Sn₂CoZr₂ (C2/m, no. 12) was studied in r2SCAN, where its resistivity–mean free path product along the worst axis equals 59.0 ×10⁻¹⁶ Ω m².
Within r2SCAN, IrSb₂ (Pnnm, no. 58) is found to have a resistivity–mean free path product along the worst axis of 34.0 ×10⁻¹⁶ Ω m².
Within r2SCAN, BaIr2GeP (I4mm) is found to have a resistivity–mean free path product along the worst axis of 33.0 ×10⁻¹⁶ Ω m².
Within r2SCAN+rVV10, Tl₂Te₂Se₃ (C2/m, no. 12) is found to have a resistivity–mean free path product along the worst axis of 278 ×10⁻¹⁶ Ω m².
Within r2SCAN, AlRhY (Pnma, no. 62) is found to have a resistivity–mean free path product along the worst axis of 50.4 ×10⁻¹⁶ Ω m².
Within r2SCAN, Sc₂Dy₃S₇ (C2/m, no. 12) is found to have a resistivity–mean free path product along the worst axis of 457 ×10⁻¹⁶ Ω m².
Within r2SCAN, Rh2PtBi4 (Fdd2) is found to have a resistivity–mean free path product along the worst axis of 26.3 ×10⁻¹⁶ Ω m².
Within r2SCAN, HgCd4O5 (I4/m) is found to have a resistivity–mean free path product along the worst axis of 321 ×10⁻¹⁶ Ω m².
Within r2SCAN+rVV10, Sc₄LaTe₆ (Cmcm, no. 63) is found to have a resistivity–mean free path product along the worst axis of 199 ×10⁻¹⁶ Ω m².
InAg₂Mg (P6₃/mmc, no. 194) was studied in r2SCAN, where its resistivity–mean free path product along the worst axis equals 14.6 ×10⁻¹⁶ Ω m².
Within r2SCAN, AgMnY₂ (P4/mmm, no. 123) is found to have a resistivity–mean free path product along the worst axis of 14.5 ×10⁻¹⁶ Ω m² and a degree of spin polarization of the current of 43 %.
Within r2SCAN, SnAu (P2₁/m, no. 11) is found to have a resistivity–mean free path product along the worst axis of 9.74 ×10⁻¹⁶ Ω m².
VRh4Zn2Ge (P4/mmm) was studied in r2SCAN, where its resistivity–mean free path product along the worst axis equals 36.3 ×10⁻¹⁶ Ω m².
Nb3MoMn8 (P1) was studied in r2SCAN, where its resistivity–mean free path product along the worst axis equals 49.1 ×10⁻¹⁶ Ω m².
La4AgAl3 (P4/mmm) was studied in r2SCAN, where its resistivity–mean free path product along the worst axis equals 34.4 ×10⁻¹⁶ Ω m².
Zr₂BaF₁₁ (Ibam, no. 72) was studied in r2SCAN, where its resistivity–mean free path product along the worst axis equals 378 ×10⁻¹⁶ Ω m² and its degree of spin polarization of the current equals -100 %.
Au₄Ge₂Bi₃ (P1̄, no. 2) was studied in r2SCAN, where its resistivity–mean free path product along the worst axis equals 17.2 ×10⁻¹⁶ Ω m².
Pt₅Rh₃ (P4/mmm, no. 123) was studied in r2SCAN, where its resistivity–mean free path product along the worst axis equals 9.87 ×10⁻¹⁶ Ω m² and its degree of spin polarization of the current equals -5 %.
W₄Nb₄Ta₃ (C2/m, no. 12) was studied in r2SCAN, where its resistivity–mean free path product along the worst axis equals 8.39 ×10⁻¹⁶ Ω m².
Within r2SCAN, Yb2MgSi2 (P4/mbm) is found to have a resistivity–mean free path product along the worst axis of 29.4 ×10⁻¹⁶ Ω m².
In₅Sb (Cmmm, no. 65) was studied in r2SCAN, where its resistivity–mean free path product along the worst axis equals 15.0 ×10⁻¹⁶ Ω m².
Within r2SCAN, SnIn (P4/mmm, no. 123) is found to have a resistivity–mean free path product along the worst axis of 8.57 ×10⁻¹⁶ Ω m².
Ru₃Nb₂Sc (P4/mmm, no. 123) was studied in r2SCAN, where its resistivity–mean free path product along the worst axis equals 37.3 ×10⁻¹⁶ Ω m² and its degree of spin polarization of the current equals -11 %.
Nb₄Ta₅Hf (P4/mmm, no. 123) was studied in r2SCAN, where its resistivity–mean free path product along the worst axis equals 13.6 ×10⁻¹⁶ Ω m².